Crystal & Symmetry & Case & Method & Remark & Result \\
\hline
Cu2LuO4 & I4_1/a, no. 88 & +2% strain along the [001] axis, no transverse cell relaxation & PBEsol+DMFT & - & Sommerfeld coefficient γ 20.048 mJ/(mol K²) \\
L12 Co3Cr & - & - & PBEsol+DMFT & - & Sommerfeld coefficient γ 24.820 mJ/(mol K²) \\
luzonite-type In0.75Ga0.25As & P-43m, no. 215 & - & r²SCAN+rVV10 & - & lattice vibrational entropy at 50 K 11.0 J/(mol K); lattice vibrational entropy at 100 K 28.2 J/(mol K); lattice vibrational entropy at 200 K 55.4 J/(mol K); lattice vibrational entropy at 298 K 73.8 J/(mol K); lattice vibrational entropy at 600 K 107.6 J/(mol K); lattice vibrational entropy at 1000 K 132.8 J/(mol K) \\
AlBa2Ga2 & C2/m, no. 12 & - & r2SCAN & - & E above hull 53 meV/atom; E_coh 3.09 eV atom⁻¹; N(E_F) 0.46 per eV per atom; unenhanced Sommerfeld coefficient γ 5.40 mJ/(mol K²); theoretical density 4.92 g/cm^3 \\
Au3Ga4GeLa2 & P-4m2, no. 115 & - & r2SCAN & - & E above hull 12 meV/atom; E_coh 4.06 eV atom⁻¹; N(E_F) 0.36 per eV per atom; unenhanced Sommerfeld coefficient γ 8.6 mJ/(mol K²); theoretical density 9.75 g/cm^3; ΔE_f with SOC -0.742 eV atom⁻¹ \\
LiN & Pnma, no. 62 & - & r²SCAN, quasi-harmonic to first order, at constant pressure, with the electrons' part, if any & - & C_p(300 K) from r2SCAN 37.2 J/(mol K) \\
La3MnPd12 & P4/mmm, no. 123 & - & r2SCAN & - & E above hull 24 meV/atom; E_coh 4.70 eV atom⁻¹; N(E_F) 0.43 per eV per atom; unenhanced Sommerfeld coefficient γ 16.2 mJ/(mol K²); theoretical density 10.28 g/cm^3 \\
PRh5Ti2 & Pbam, no. 55 & - & r2SCAN & - & E above hull 0.0 meV/atom; E_coh 5.87 eV atom⁻¹; N(E_F) 0.10 per eV per atom; unenhanced Sommerfeld coefficient γ 1.92 mJ/(mol K²); theoretical density 9.77 g/cm^3 \\
AgRuY2 & Fm-3m, no. 225 & - & r2SCAN & - & E above hull 58 meV/atom; E_coh 4.69 eV atom⁻¹; N(E_F) 0.54 per eV per atom; unenhanced Sommerfeld coefficient γ 5.08 mJ/(mol K²); theoretical density 7.51 g/cm^3 \\
Mo3O12Sc2 & Pbcn, no. 60 & - & r²SCAN, harmonic & - & edge wavenumber ratio ν_high/ν_low for the first gap in the r2SCAN lattice vibration spectrum (1 in the absence of a gap) 1.05; zero-point energy (r2SCAN) 71.5 meV/atom; vib. entropy (298 K, r2SCAN) 377 J/(mol K) \\
non-crystalline Si9C59H32 (ρ = 2.151 g/cm³) & - & - & r²SCAN+rVV10 & a learned potential made the glass & S_vib(300 K) 0.744 k_B per atom; energy of zero-point motion 200 meV/atom \\
CeEuAl2O6 & Imm2 & - & r2SCAN & - & E above hull 0.0 meV/atom; E_coh 6.51 eV atom⁻¹; N(E_F) 1.00 per eV per atom; unenhanced Sommerfeld coefficient γ 23.5 mJ/(mol K²); theoretical density 6.96 g/cm^3 \\